First-principles data

Q: What does r2SCAN+rVV10 with HSE06 band edges give for Cl on O's site in LiTlHPO3 (space group C2) (site 4c at 0.15 0.56 0.59)?
A: The (+/−) thermodynamic transition level above the valence band edge is 3.21 eV and the (+/−) thermodynamic transition level below the conduction band edge is 1.93 eV.

Task: estimate the SevenNet-0+D3(BJ) (machine-learned potential) result for SnSc2Se2Te2 (space group C2) (Imm2 order).
Answer: volume 27.4 A^3/atom

Q: What does r²SCAN give for La3Fe2 (space group C2/m)?
A: The highest spin moment in any atom-centred sphere is 2.73 μB.

Task: estimate the r²SCAN result for AgAlGeSe3S (space group P1).
Answer: Γ-point frequency of the computational cell's topmost phonon branch 414.5 cm^-1 and energy of mixing ΔE_mix (reference states: AgAlGeSe4 and AgAlGeS4, both in space group I-4) 2.950 meV atom⁻¹

Task: estimate the r²SCAN result for La8RuAl2 (space group C2/m).
Answer: nearest-neighbour bond length d(La–Ru) 2.72 Å, d_NN(La–La) 3.10 Å and nearest-neighbour bond length d(La–Al) 3.33 Å

Q: What does r²SCAN give for Hf2Pb2C (space group R-3m) (remark: without LO-TO splitting)?
A: The top zone-centre optical mode is 574 cm^-1.

Q: What does r²SCAN give for Zn2Al2S5 (space group P21)?
A: The elastic modulus c11 is 91.7 GPa, the elastic modulus c12 is 18.9 GPa, the elastic modulus c13 is 29.5 GPa, the elastic modulus c22 is 108 GPa, the elastic modulus c23 is 17.6 GPa and the elastic modulus c33 is 91.6 GPa.

Task: estimate the r²SCAN result for V5Fe4Zn (space group P4/mmm).
Answer: magnetization M 0.00 μB per atom

Task: estimate the r2SCAN+rVV10 result for amorphous In67Zn33 oxide (remark: a learned potential made the glass).
Answer: site-averaged In Born charge 3.21 e, site-averaged O Born charge -2.13 e and site-averaged Zn Born charge 2.14 e

Q: What does HSE06 give for As at the Y position in amorphous Y–O (40 at.% Y and 60 at.% O) (site-averaged) (remark: this method missed its lab check; a learned potential made the glass)?
A: The vertical charge transition level above the VBM, charge +1 to +2 is 0.50 eV, the vertical charge transition level below the CBM, charge +1 to +2 is 4.66 eV, the vertical charge transition level above the VBM, charge +1 to 0 is 3.56 eV, the vertical charge transition level below the CBM, charge +1 to 0 is 1.60 eV, the vertical charge transition level above the VBM, charge -1 to 0 is 1.52 eV and the vertical charge transition level below the CBM, charge -1 to 0 is 3.63 eV.

Task: estimate the HSE06 result for Cu at the Zr position in monoclinic zirconia (space group P2_1/c) (remark: further charges may be stable).
Answer: (2+/+) thermodynamic transition level above the valence band edge 0.71 eV, (2+/+) thermodynamic transition level below the conduction band edge 4.55 eV, (+/0) thermodynamic transition level above the valence band edge 1.08 eV, (+/0) thermodynamic transition level below the conduction band edge 4.17 eV and (0/−) thermodynamic transition level above the valence band edge 1.14 eV

Q: What does HSE06 with spin–orbit coupling give for electrons in MgIn2Se2S2 (space group R-3m)?
A: The thermopower S with 1e+18 carriers/cm³ at 600 K is -361 uV/K, the thermopower S with 1e+19 carriers/cm³ at 600 K is -176 uV/K and the thermopower S with 1e+20 carriers/cm³ at 600 K is -55 uV/K.

Q: What does r2SCAN+rVV10 give for K(H2)(SH) (space group Pmc2_1)?
A: The electron effective mass m* is 1.50 m_0.

Q: What does HISS give for AlW4 (space group I4/m)?
A: The volume is 15.4 A^3/atom.

Task: estimate the r²SCAN result for ScTe4 (space group P4/mcc).
Answer: high-energy cut-off of the phonon spectrum 28 meV

Task: estimate the PBEsol result for BeZnSeTe (space group Pmm2) (+2.4% [001] uniaxial strain).
Answer: volume 22.4 A^3/atom

Task: estimate the r²SCAN result for VCrO2 (space group R-3m) (remark: not the ground state; doubtful: it relaxed to a cell whose proportions differ from the given one's by over 8%).
Answer: magnetization M 1.50 μB per atom

Task: estimate the r2SCAN+rVV10 with HSE06 band edges result for a S interstitial in ordered CdTe0.2S0.8 (space group I-4m2).
Answer: FWHM at 300 K of the luminescence from electron capture by a centre of charge +1 0.36 eV

Q: What does r²SCAN give for HoCo6Ge6 (space group P6/mmm)?
A: The Ge 4p orbital occupancy per atom is 2.9 and the E_F-referenced center of mass of the occupied Ge 4p partial DOS is -4.19 eV.

Q: What does r2SCAN with spin–orbit coupling give for electrons in CsHSeO4 (cesium hydrogen selenate) (space group P2_1/c)?
A: The thermopower S with 1e+18 carriers/cm³ at 600 K is -518 uV/K, the thermopower S with 1e+19 carriers/cm³ at 600 K is -321 uV/K and the thermopower S with 1e+20 carriers/cm³ at 600 K is -143 uV/K.

Q: What does HSE06 give for Sr2CaRuO6 (space group Fm-3m) (remark: not the ground state)?
A: The formation enthalpy is -2.09 eV atom⁻¹.

Q: What does r²SCAN give for AgCuIn2S4 (space group I-4)?
A: The In 5p orbital occupancy per atom is 1.5, the S 3p orbital occupancy per atom is 4.8 and the occupied S 3p band center relative to the valence band maximum is -3.62 eV.

Task: estimate the r²SCAN result for L11 CoPt.
Answer: nearest-neighbour bond length d(Co–Pt) 2.64 Å

Task: estimate the r2SCAN+rVV10 result for a neutral S vacancy (site 3 of 3) in In8Te2Se3S3 (space group Pm) (32-atom cell).
Answer: calculated largest gap near E_F 0.454 eV and calculated energy gap between occupied and unoccupied states 0.454 eV